Computed values

When USrLiBr6 [No. 163] is calculated with r2SCAN+U, the site moments (U) is 2.79 μB.
When MnCo2NiTe6 [No. 146] is calculated with r2SCAN, the site moments (Ni) is 0.40 μB and the site moments (Mn) is 3.79 μB.
We ran r2SCAN+U on NaLiUBr6 [P-31c] and found that its site moments (U) is 1.96 μB.
When InEuI3 [No. 63] is calculated with r2SCAN+rVV10, the site moments (Eu) is 6.92 μB.
We ran r2SCAN on AcAl2AmO6 [P42/ncm] and found that its site moments (Am) is 5.61 μB.
When TaYb2NaO6 [No. 31] is calculated with r2SCAN, the site moments (Yb) is 0.93 μB.
We ran r2SCAN+rVV10 on EuRb4I6 [No. 167] and found that its site moments (Eu) is 6.93 μB.
When CdMnCr4S8 [F-43m] is calculated with r2SCAN, the site moments (Mn) is -4.14 μB and the site moments (Cr) is 2.74 μB.
We ran r2SCAN+U on RbMn3(CO3)4 [R32] and found that its site moments (Mn) is 4.04 μB.
We ran r2SCAN+U on PuRbCs2F6 [No. 225] and found that its site moments (Pu) is 4.35 μB.
When RuKCs2Cl6 [No. 225] is calculated with r2SCAN+rVV10, the site moments (Ru) is 0.74 μB.
When CoFe3Zr2 [No. 166] is calculated with r2SCAN, the site moments (Zr) is -0.60 μB, the site moments (Fe) is 2.59 μB and the site moments (Co) is 1.69 μB.
When RuTl3Na3O8 [No. 12] is calculated with r2SCAN, the site moments (Ru) is 1.22 μB.
We ran r2SCAN+rVV10 on Tl2NpCl6 [P21/c] and found that its site moments (Np) is 2.86 μB.
When Fe(C3H6O)2(SCN)2 [No. 2] is calculated with r2SCAN+rVV10, the site moments (Fe) is 3.37 μB.
When Mn3Zn2O8 [No. 186] is calculated with r2SCAN+U, the site moments (Mn) is 2.62 μB.